Task: estimate the DFT (PBEsol) result for La3Rh4Ga4 (Immm, orthorhombic).
Answer: unit cell volume (22 atoms) 445.7 Å³ and volume per atom 20.26 Å³